r²SCAN+rVV10 predicts that Np₂RbS₄ (P2/m) has a volume of 32 Å3/atom. r²SCAN+rVV10 with HSE06 band edges predicts that substitutional N on the S site in Cs₃PmPr₂S₆ (C2/m) (Wyckoff position 8j (0.23, 0.34, 0.69), chemical potential limit giving the lowest defect formation energy) (remark: further charges may be stable) has a defect formation energy E^f for a mid-gap Fermi level of 1.72 eV. r²SCAN + spin-orbit coupling predicts that electrons in HfZr2Pd4Sb4 (I-42m) (remark: The undoped crystal's own electrons and holes change the coefficient by 10 μV/K or more up to 10¹⁸ per cm³ at 600 K and up to 10¹⁹ at 900 K, and the second set's often at heavier doping and lower temperature too. Those values hang on the gap, and on giving electrons and holes the same relaxation time. HSE06 gives these bands a gap of 0.77 eV) has a thermopower S with 1e+18 carriers/cm³ at 900 K of -145 uV/K, a thermopower S with 1e+19 carriers/cm³ at 900 K of -421 uV/K, a thermopower S with 1e+20 carriers/cm³ at 900 K of -302 uV/K and a thermopower S with 1e+21 carriers/cm³ at 900 K of -138 uV/K. r²SCAN+rVV10 predicts that La₂Se₄Y (Cmcm) has an average Bader volume per La atom of 22.7 Å³, an average Bader volume per Y atom of 16.8 Å³ and an average Bader volume per Se atom of 35.1 Å³.